First-principles data

Ti3Co3SiB2 (P-62m) / r2SCAN meta-GGA / volume of the conventional unit cell 98.91 Å³ / number of atoms in the cell 9 / volume per atom 10.99 Å³
Zr2WV3 (R-3m) / DFT (PBEsol) / conventional cell volume (hexagonal axes) 296.9 Å³ / number of atoms in the cell 18
Bi4Si3O12 (I-43d) / r2SCAN meta-GGA / conventional cell volume 1096 Å³ / number of atoms in the cell 76
BaZr2O5 (C2/m) / SevenNet-0+D3(BJ) (machine-learned potential) / volume of the conventional unit cell 743.7 Å³ / number of atoms in the cell 48 / volume per atom 15.49 Å³
Ag2Au2TeSe (Amm2) / SevenNet-0 (machine-learned potential) / cell volume 301.8 Å³ / number of formula units Z 2
Hf4Zr2CoBi2 (Amm2) / r2SCAN meta-GGA / volume of the conventional unit cell (18 atoms) 387.2 Å³
SrAl2Ge2O8 (P-3) / SevenNet-l3i5 (machine-learned potential) / cell volume V 196.4 Å³ / number of atoms in the cell 13
Pb2SeTe (Pmn2_1) / r2SCAN meta-GGA / volume of the unit cell (8 atoms) 261.0 Å³
RhCu3Al8 (C2) / MACE-MPA-0 (machine-learned potential) / unit cell volume 361.8 Å³ / number of atoms in the cell 24
MgSiO2(CO3) (P2_1) / r2SCAN+rVV10 / unit cell volume (Z = 2) 181.1 Å³ / volume per atom 11.32 Å³
CaMg30NiO32 (P4/mmm) / r2SCAN+U / unit cell volume 604.2 Å³ / number of formula units Z 1
MoSi (P2_13) / DFT (PBEsol) / unit cell volume 113.2 Å³ / number of formula units Z 4 / volume per atom 14.14 Å³